First-principles data

* rhombohedral CuKRb₂Cs₂Sb₂ in R-3m, no. 166, +2% biaxial strain in the (10-10) plane: r²SCAN m_h* (harmonic average over directions) 1.630 mₑ, strain energy 2.537 meV atom⁻¹, ⟨σ_∥⟩ (tension positive) 0.517 GPa
* B4NP2As in Cm, Zn substituting for B (next to 3 As and 1 P), 1 in 16: r²SCAN+SOC DOS within ~0.4 eV of E_F 0.045 states/eV per atom
* monoclinic NiCu₂K₂F₆ in C2/m, no. 12: r²SCAN+U hull distance 209 meV atom⁻¹, ρ_calc 3.88 g/cm³
* cubic Al₄FeV₃Mn₈ in Pm-3m, no. 221: GGA-PBEsol (remark: doubtful) ρ_calc 6.680 g/cm³, mean nearest-neighbor separation 2.467 angstrom, lattice parameter a 5.728 angstrom, average nearest-neighbor distance around Fe (CN = 8) 2.453 angstrom, average nearest-neighbor distance around V (CN = 8) 2.490 angstrom
* Ta6Cu8Be15 in Fm-3m, (331) surface: r²SCAN specific surface energy 2.9 J m-2
* LuBiO3 in Pnma, Ni on Lu's site: r²SCAN with HSE06 band edges (+/0) thermodynamic transition level above the valence band edge 0.41 eV, donor ionization energy (+/0) 3.55 eV, acceptor ionization energy (0/-) 0.61 eV, (0/-) thermodynamic transition level below the conduction band edge 3.35 eV, (-/3-) thermodynamic transition level above the valence band edge 2.95 eV, (-/3-) thermodynamic transition level below the conduction band edge 1.01 eV
* triclinic HgCd₅S₄Te₂ in P1, no. 1: r²SCAN E_f -0.6 eV/atom
* Cu2ScSe3 in C2/m: r²SCAN E_f -0.9 eV/atom
* InGaTe3 in P21/m: r²SCAN+rVV10 E_f -0.3 eV/atom
* tetragonal Sc₂HTe in P4/nmm, no. 129: r²SCAN+rVV10 computed VBM–CBM gap 0.0 eV
* tetragonal HgRb₂Cl₂F₂ in I4/mmm, no. 139: r²SCAN+rVV10 absolute value of the nuclear quadrupole coupling constant of chlorine 24.3 MHz, highest Cl NQR frequency 12.2 MHz, principal EFG component V_zz at the F site 8.57 ×10²¹ V/m², EFG asymmetry parameter η at the F site 0.18
* YCuSnSe3 in P21/m: r²SCAN+rVV10 shifted to the HSE06 gap computed optical absorption onset relative to E_g 0.47 eV, direct absorption onset at α = 10 μm⁻¹ 2.50 eV, optical absorption coefficient for vertical transitions at a wavelength of 589 nm 0.82 per μm, theoretical maximum power conversion efficiency of a 0.5 μm thick solar cell from direct absorption 17.7 %